First-principles data

[r2SCAN] Li₅PuSe₄ [#71]: conduction-band effective mass along b = 3.9 m₀, electron mass parallel to the a-axis = 10 m₀
[r2SCAN] BaCu₂O₂ [#141]: ab-plane effective electron mass = 0.30 m₀, electron effective mass along c = 0.84 m₀
[r²SCAN+rVV10] C6H4Cl3N [P21]: conduction-band effective mass along b = 2.6 m₀, conduction-band effective mass at 16° from the normal to the (001) plane = 40 m₀
[r²SCAN+U] Mg30CrVO32 [P4/mmm]: ab-plane effective electron mass = 16 m₀
[r²SCAN+rVV10] RbKHfS3 [C2/c]: m_e* (14° from [10−1]) = 0.86 m₀, m_e* (10° from [101]) = 1.8 m₀, conduction-band effective mass along b = 2.2 m₀
[r²SCAN+U] V₄O₅F₇ [#1]: electron effective mass along a direction 25° from [001] = 1.2 m₀, effective mass of electrons (20° from the normal to the a–c plane) = 1.9 m₀
[r2SCAN] Li₃CaP₂ [#71]: conduction-band effective mass along b = 0.36 m₀, electron mass parallel to the a-axis = 0.92 m₀, electron effective mass along c = 7.7 m₀
[r²SCAN+rVV10] RbKBeBr₄ [#11]: electron effective mass along a direction 17° from [001] = 0.35 m₀, electron effective mass at 17° from the normal to the bc plane = 0.36 m₀, conduction-band effective mass along b = 0.37 m₀
[r²SCAN+rVV10] Cs₃H₂I [#164]: ab-plane effective electron mass = 0.60 m₀, electron effective mass along c = 0.43 m₀
[r²SCAN+rVV10] K₂Hg₃Ge₂Se₈ [#41]: electron mass parallel to the a-axis = 0.25 m₀, conduction-band effective mass along b = 0.25 m₀, electron effective mass along c = 0.55 m₀
[r2SCAN] BaPt(AsO₄)₂ [#147]: ab-plane effective electron mass = 3.4 m₀, electron effective mass along c = 3.6 m₀
[r2SCAN] TlBO₂ (thallium metaborate) [#76]: ab-plane effective electron mass = 1.4 m₀, electron effective mass along c = 0.96 m₀
[r²SCAN+rVV10] YHI₂ [#160]: ab-plane effective electron mass = 1.3 m₀, electron effective mass along c = 0.50 m₀
[r²SCAN+rVV10] Ba2NpSe2S2 [I4/mmm]: ab-plane effective electron mass = 2.1 m₀, electron effective mass along c = 7.3 m₀
[r²SCAN+rVV10] CsRbInCl₃ [#12]: conduction-band effective mass along b = 0.43 m₀, electron effective mass along c = 0.84 m₀
[r²SCAN+U+rVV10] CsBe₂MnCl₈ [#2]: m_e* (12° from [110]) = 1.6 m₀, m_e* (14° from [10−1]) = 2.9 m₀, effective mass of electrons (27° from the normal to the a–c plane) = 9.1 m₀